Computed values

[r2SCAN+rVV10 and r2SCAN] AuScTe2 (P-421m, no. 113): ⟨ε∞⟩ = 16.38
[r2SCAN+rVV10 and r2SCAN] AlCuIn4Se8 (P-42m, no. 111): ⟨ε∞⟩ = 7.63
[r2SCAN] Ag3InO8P2 (C2/m, no. 12): ⟨ε∞⟩ = 3.62